## SrHg2Bi in Cmcm
DFT-r2SCAN results
volume: 29.3 Å³/atom